Calculated properties

- Ag<sub>2</sub>Al (P-62m): r2SCAN E_above_hull 2 meV/atom, cohesive energy (E<sub>coh</sub>) 3.17 eV atom⁻¹, electronic DOS g(E<sub>F</sub>) 0.26 per eV per atom, γ<sub>band</sub> 1.83 mJ/(mol K²), density 8.17 g/cm3; vs lab value: Ag2Al (Mg type (hP2), P63/mmc): density = 8.12 g/cm³
- Cr<sub>8</sub>Fe (I4/mmm): r2SCAN E_above_hull 96 meV/atom, cohesive energy (E<sub>coh</sub>) 3.52 eV atom⁻¹, electronic DOS g(E<sub>F</sub>) 0.13 per eV per atom, γ<sub>band</sub> 2.88 mJ/(mol K²), density 6.87 g/cm3
- GeIr<sub>2</sub>Y<sub>6</sub> (Immm): r2SCAN E_above_hull 95 meV/atom, cohesive energy (E<sub>coh</sub>) 5.46 eV atom⁻¹, electronic DOS g(E<sub>F</sub>) 0.52 per eV per atom, γ<sub>band</sub> 10.98 mJ/(mol K²), density 7.15 g/cm3, formation energy with SOC -0.692 eV atom⁻¹
- Pt<sub>2</sub>Si<sub>2</sub>Y (P4/nmm): r2SCAN vibrational entropy S<sub>vib</sub> at T = 50 K 20.5 J/(mol K), vibrational entropy S<sub>vib</sub> at T = 100 K 59.0 J/(mol K), vibrational entropy S<sub>vib</sub> at T = 200 K 121.0 J/(mol K), vibrational entropy S<sub>vib</sub> at T = 298 K 164.5 J/(mol K), vibrational entropy S<sub>vib</sub> at T = 600 K 247.5 J/(mol K), vibrational entropy S<sub>vib</sub> at T = 1000 K 310.5 J/(mol K)